DFT results

trigonal Rb3ReO5 [P-3] was studied in r2SCAN, where its formation energy per atom equals -1.91 eV atom⁻¹.
Within RPA@r2SCAN, NiNb [Pm-3m] (remark: doubtful: it includes the strain energy of another functional's geometry) is found to have a formation energy per atom of -0.01 eV atom⁻¹. In experiments on NiNb (phase not stated), the formation enthalpy is -45.2 kJ/mol.
Sr10Cu5WMo4O30 [C2/m] was studied in r2SCAN, where its formation energy per atom equals -2.42 eV atom⁻¹.
tetragonal ordered In0.25Ga0.75 [I-42d] was studied in r2SCAN+rVV10, where its formation energy per atom equals 0.10 eV atom⁻¹.
Within r2SCAN+rVV10, KCuS [Cmcm] is found to have a formation energy per atom of -0.85 eV atom⁻¹.
Within r2SCAN+D3, RhSi [P21/c] is found to have a formation energy per atom of -0.86 eV atom⁻¹. Experimentally, RhSi (P213) has a formation enthalpy of -122.17 kJ/mol, or -0.63312 eV/atom.
orthorhombic FeRu4CoAl6 [Amm2] was studied in PBEsol (remark: not the ground state), where its formation energy per atom equals -0.59 eV atom⁻¹.
Within PET-OMat-S (machine-learned potential), trigonal TiRuNi2Si5 [P3m1] is found to have a formation energy per atom of -0.43 eV atom⁻¹.